Computed values

At the r²SCAN level, Ta₄ZrN₅ (space group #187) shows a unit cell volume (10 atoms) of 110.8 Å³. According to r²SCAN, NaYSeTe (space group #24) has a unit cell volume (16 atoms) of 541.1 Å³. At the r²SCAN level, BeAg₂GeSe₄ (space group #39) shows a unit cell volume (Z = 4) of 748.2 Å³. According to PET-OMAD-S (machine-learned potential), Pb₂SeTe (space group #166) has a unit cell volume (hexagonal axes) of 370.3 Å³ and a number of formula units Z of 3. According to r²SCAN+rVV10, Mg₃HfZr₂Ni₆ (space group #71) has a cell volume of 353.1 Å³ and a number of atoms in the cell of 24. At the PBE level, monoclinic AlNbO₄ shows a unit cell volume of 289.2 Å³, a number of atoms in the cell of 24 and a volume per atom of 12.05 Å³. According to HSE06+D3, PICl6 (space group P-421m) has a cell volume of 528.3 Å³ and a number of formula units Z of 2. According to r²SCAN, Gd2Co7-type La₂Ni₇ has a unit cell volume (hexagonal axes) of 791.6 Å³ and a number of formula units Z of 6. According to PBEsol, CrAg₈ (space group #139) has a unit cell volume of 297.7 Å³ and a number of atoms in the cell of 18. At the r²SCAN+rVV10 level, LuO(SeH) (space group P4/nmm) shows a unit cell volume (8 atoms) of 125.6 Å³ and a volume per atom of 15.70 Å³. According to MACE-MPA-0 (machine-learned potential), Ti3Ir3Ge2Si (space group P3) (remark: doubtful) has a unit cell volume (9 atoms) of 136.5 Å³ and a volume per atom of 15.17 Å³. According to LDA, HfZr2WF12 (space group R-3m) has a conventional cell volume (hexagonal axes) of 788.4 Å³ and a number of formula units Z of 3. At the PBE level, HgTe (space group F-43m) shows a cell volume (8 atoms) of 294.9 Å³. According to MACE-MPA-0 (machine-learned potential), La₄CuAu₂Ge (space group #25) has a volume of the conventional unit cell of 219.6 Å³, a number of atoms in the cell of 8 and a volume per atom of 27.45 Å³. According to PBEsol, NbTa3O8 (space group C2/m) has a volume of the conventional unit cell of 280.3 Å³ and a number of formula units Z of 2. According to PET-OMat-S (machine-learned potential), Zn₄Sn₂Te₃Se₃ (space group #12) has a volume of the conventional unit cell (24 atoms) of 667.0 Å³. According to LDA, gamma-Ge₃N₄ (space group #227) has a unit cell volume of 548.8 Å³, a number of formula units Z of 8 and a volume per atom of 9.800 Å³. At the r²SCAN level, CoCu7 (space group P21/m) (remark: doubtful) shows a cell volume (Z = 2) of 182.9 Å³. At the SevenNet-0 (machine-learned potential) level, VZr7N8 (space group P-3m1) shows a cell volume of 196.4 Å³ and a number of atoms in the cell of 16. According to r²SCAN, Nb₂CSi (space group #166) has a unit cell volume (hexagonal axes) of 170.3 Å³ and a number of atoms in the cell of 12. According to HSE06+D3, As4S3 (space group Pnma) has a unit cell volume (Z = 4) of 680.7 Å³. According to r²SCAN, Ti3Ru4Zn (space group R-3m) has a cell volume V (hexagonal axes, Z = 3) of 338.2 Å³. At the PBEsol level, MgLa₂FeO₆ (space group #12) shows a conventional cell volume (20 atoms) of 226.0 Å³. At the r²SCAN level, CaPtAuAl₂ (space group #129) shows a cell volume of 194.2 Å³ and a number of atoms in the cell of 10. At the r²SCAN+rVV10 level, TmBi (space group #225) shows a unit cell volume of 237.8 Å³ and a number of atoms in the cell of 8. According to SevenNet-l3i5 (machine-learned potential), Zn3Cu3S5Se (space group P1) has a conventional cell volume of 234.1 Å³ and a number of atoms in the cell of 12. According to r²SCAN+rVV10, Rb₆AgI₅ (space group #12) has a unit cell volume (Z = 2) of 1159 Å³. According to LAK, alpha-Na₂IrO₃ has a volume of the conventional unit cell (24 atoms) of 271.7 Å³. At the PBE level, ZnY2SnS6 (space group P-6m2) shows a volume of the unit cell (Z = 1) of 242.3 Å³ and a volume per atom of 24.23 Å³. At the r²SCAN level, Au₂RuO₃ (space group #6) shows a volume of the conventional unit cell of 1124 Å³ and a number of formula units Z of 13. According to PBEsol, Ca₁₂Si₃O₁₆(OH)₄ (space group #85) has a conventional cell volume (78 atoms) of 938.3 Å³ and a volume per atom of 12.03 Å³. According to PBE, RuCoSi₃ (space group #116) has a volume of the conventional unit cell (Z = 4) of 264.2 Å³.